{"formula": "TiP2O6F2", "sg": "P-3m1", "case": "(0001) plane strained biaxially by -0.75%", "xc": "rVV10", "lowest zone-centre optic mode frequency (negative when imaginary) [cm-1]": -82.22}
{"formula": "ScPdPt", "sg": "Cmcm", "xc": "r2SCAN meta-GGA", "ρλ along the worst axis [×10⁻¹⁶ Ω m²]": 16.3}
{"formula": "AgMg2GaSe4", "sg": "I-42m", "xc": "r2SCAN meta-GGA", "lattice thermal conductivity κ_a at 300 K from r2SCAN BTE calculations [W/(m K)]": 2.55, "lattice thermal conductivity along the b axis at 300 K (BTE, r2SCAN) [W/(m K)]": 2.55, "lattice thermal conductivity along [001] at 300 K obtained by solving the BTE with r2SCAN force constants [W/(m K)]": 2.44, "κ-weighted median phonon MFP (r2SCAN, BTE, 300 K) [nm]": 67.4, "Tr(κ_L)/3 of the isotopically pure material at 300 K (BTE, r2SCAN functional) [W/(m K)]": 2.56, "four-phonon contribution to the total scattering rate of heat-carrying phonons at 300 K (r2SCAN) [%]": 24.3}
{"formula": "TaB", "sg": "Cmcm", "xc": "r2SCAN meta-GGA", "ε_1 at 633 nm": -0.60, "ε_2 at 633 nm": 22}
{"formula": "AlN (10-10) on a SrS (100) substrate", "xc": "r²SCAN+rVV10 with HSE06 band edges", "VBO (AlN − SrS) [eV]": -0.411, "CBO (AlN − SrS) [eV]": 1.82}
{"formula": "Mg5Zn4Ga", "sg": "P4/mmm", "xc": "r2SCAN meta-GGA", "E_form [eV/atom]": -0.08}
{"formula": "Mg3Cu4P4", "sg": "Immm", "xc": "r2SCAN meta-GGA", "bare Drude plasma energy [eV]": 2.81, "smallest principal value of unscreened ħω_p [eV]": 2.16, "ħω of the lowest plasmon [eV]": 17.74, "solar absorptance at zero transmittance [%]": 60, "visible transmittance T_vis at a film thickness of 10 nm [%]": 30, "hyperbolic bandwidth [eV]": 0.09}
{"formula": "Ta2RuAu", "sg": "I4/mmm", "xc": "r2SCAN meta-GGA", "ε_2^inter(0.5 eV)": 27, "ε_2^inter(0.75 eV)": 37, "ε_2^inter(1 eV)": 21, "ε_2^inter(1.25 eV)": 23, "ε_2^inter(1.5 eV)": 26, "ε_2^inter(2 eV)": 33}
{"formula": "Cr3Pd12Ag", "sg": "P4/mmm", "xc": "r2SCAN meta-GGA", "Ag-site V_zz [×10²¹ V/m²]": 1.02, "asymmetry parameter of the electric field gradient at Ag": 0.00}
{"formula": "Fe2BiSbO8", "sg": "Immm", "xc": "HSE06 hybrid DFT", "calculated minimum direct band gap [eV]": 2.259, "maximum local spin moment [μB]": 4.200}
{"formula": "MoNiRh", "sg": "Imm2", "xc": "r2SCAN meta-GGA", "spectral reflectance R(λ) at 450 nm [%]": 65, "spectral reflectance R(λ) at 550 nm [%]": 64, "spectral reflectance R(λ) at 633 nm [%]": 65, "spectral reflectance R(λ) at 650 nm [%]": 66}
{"formula": "Ba2ZnNSb", "sg": "P21/m", "xc": "optB88-vdW", "orientationally averaged effective hole mass (harmonic average) [m₀]": 0.224}